{"compound": "NiIr8", "space_group": "I4/mmm", "method": "r²SCAN", "shear elastic modulus [GPa]": 205, "Young's modulus E [GPa]": 516}
{"compound": "Mn2Pt6B", "space_group": "Fm-3m", "method": "r²SCAN", "shear elastic modulus [GPa]": 57.7, "Young's modulus E [GPa]": 159, "Poisson's ratio": 0.38, "D_calc [g cm⁻³]": 16.4, "bulk modulus B [GPa]": 217, "universal anisotropic index": 0.00}
{"compound": "PdAuSn4", "space_group": "P4/mmm", "method": "r²SCAN", "shear elastic modulus [GPa]": 11.2, "Young's modulus E [GPa]": 32.1, "Poisson's ratio": 0.43, "D_calc [g cm⁻³]": 8.94, "bulk modulus B [GPa]": 79.8, "universal anisotropic index": 1.2}
{"compound": "YSc4Zn5", "space_group": "P4/mmm", "method": "r²SCAN", "shear elastic modulus [GPa]": 47.3, "Young's modulus E [GPa]": 118, "Poisson's ratio": 0.25, "D_calc [g cm⁻³]": 5.13, "bulk modulus B [GPa]": 78.5, "universal anisotropic index": 1.1}
{"compound": "NaBaBO3", "space_group": "C2/m", "method": "r²SCAN", "shear elastic modulus [GPa]": 29.7, "Young's modulus E [GPa]": 78.5, "Poisson's ratio": 0.32, "D_calc [g cm⁻³]": 4.50, "bulk modulus B [GPa]": 70.0, "universal anisotropic index": 4.7}
{"compound": "YMg4Au2", "space_group": "P42/mnm", "method": "r²SCAN", "shear elastic modulus [GPa]": 17.3, "Young's modulus E [GPa]": 47.3, "Poisson's ratio": 0.36, "D_calc [g cm⁻³]": 6.41, "bulk modulus B [GPa]": 50.7, "universal anisotropic index": 12}
{"compound": "BaAg3Te3", "space_group": "P63/m", "method": "r²SCAN+rVV10", "shear elastic modulus [GPa]": 5, "Young's modulus E [GPa]": 15}
{"compound": "Sr3GeO5", "space_group": "I4/mcm", "method": "r²SCAN", "shear elastic modulus [GPa]": 53.1, "Young's modulus E [GPa]": 133, "Poisson's ratio": 0.25, "D_calc [g cm⁻³]": 5.19, "bulk modulus B [GPa]": 87.1, "universal anisotropic index": 0.27}
{"compound": "V3O4F2", "space_group": "Pmn21", "method": "r²SCAN+U", "shear elastic modulus [GPa]": 87.9, "Young's modulus E [GPa]": 229, "Poisson's ratio": 0.30, "D_calc [g cm⁻³]": 4.46, "bulk modulus B [GPa]": 190, "universal anisotropic index": 1.2}
{"compound": "TaNb2In", "space_group": "Cmmm", "method": "r²SCAN", "shear elastic modulus [GPa]": 49.8, "Young's modulus E [GPa]": 135, "Poisson's ratio": 0.36, "D_calc [g cm⁻³]": 10.6, "bulk modulus B [GPa]": 157, "universal anisotropic index": 1.0}
{"compound": "Sr4Ca3Rh2", "space_group": "C2/m", "method": "r²SCAN", "shear elastic modulus [GPa]": 8.7, "Young's modulus E [GPa]": 23.0, "Poisson's ratio": 0.32, "D_calc [g cm⁻³]": 3.42, "bulk modulus B [GPa]": 21.1, "universal anisotropic index": 2.0}
{"compound": "FeGa3", "space_group": "P2/c", "method": "r²SCAN", "shear elastic modulus [GPa]": 19, "Young's modulus E [GPa]": 52}
{"compound": "Cu2ZnIn2S5", "space_group": "Cm", "method": "r²SCAN+rVV10", "shear elastic modulus [GPa]": 28, "Young's modulus E [GPa]": 74}
{"compound": "EuPt2Si2", "space_group": "P4/nmm", "method": "r²SCAN", "shear elastic modulus [GPa]": 41.1, "Young's modulus E [GPa]": 112, "Poisson's ratio": 0.37, "D_calc [g cm⁻³]": 11.2, "bulk modulus B [GPa]": 139, "universal anisotropic index": 3.2}
{"compound": "β-V2O5", "method": "r²SCAN+rVV10", "shear elastic modulus [GPa]": 47.7, "Young's modulus E [GPa]": 115, "Poisson's ratio": 0.21, "D_calc [g cm⁻³]": 3.87, "bulk modulus B [GPa]": 43.9, "universal anisotropic index": 2.9, "expt.": "V2O5 (Pmmn): density = 3.357 g/cm³, bulk modulus = 50 GPa"}
{"compound": "YB", "space_group": "Cmcm", "method": "r²SCAN+rVV10", "shear elastic modulus [GPa]": 52, "Young's modulus E [GPa]": 125}
{"compound": "ZrNi6Ga6", "space_group": "Immm", "method": "r²SCAN", "shear elastic modulus [GPa]": 79.2, "Young's modulus E [GPa]": 204, "Poisson's ratio": 0.29, "D_calc [g cm⁻³]": 8.44, "bulk modulus B [GPa]": 161, "universal anisotropic index": 0.15}
{"compound": "SrCrSb", "space_group": "P4/nmm", "method": "r²SCAN+rVV10", "shear elastic modulus [GPa]": 30, "Young's modulus E [GPa]": 75}
{"compound": "La2Hf3Te2", "space_group": "I4/mmm", "method": "r²SCAN", "shear elastic modulus [GPa]": 37, "Young's modulus E [GPa]": 96}
{"compound": "SiB10P10", "space_group": "I41md", "method": "r²SCAN", "shear elastic modulus [GPa]": 164, "Young's modulus E [GPa]": 370}
{"compound": "ordered GeTe0.8Se0.2", "space_group": "I4/mmm", "method": "r²SCAN+rVV10", "shear elastic modulus [GPa]": 45, "Young's modulus E [GPa]": 105}
{"compound": "LiSiC", "space_group": "P-3m1", "method": "r²SCAN", "shear elastic modulus [GPa]": 51, "Young's modulus E [GPa]": 121}
{"compound": "LaRuRhAs2", "space_group": "I-4m2", "method": "r²SCAN", "shear elastic modulus [GPa]": 41.4, "Young's modulus E [GPa]": 111, "Poisson's ratio": 0.33, "D_calc [g cm⁻³]": 8.47, "bulk modulus B [GPa]": 104, "universal anisotropic index": 2.5}
{"compound": "BiRuS", "space_group": "P21/c", "method": "r²SCAN", "shear elastic modulus [GPa]": 80.4, "Young's modulus E [GPa]": 199, "Poisson's ratio": 0.24, "D_calc [g cm⁻³]": 9.61, "bulk modulus B [GPa]": 126, "universal anisotropic index": 0.29}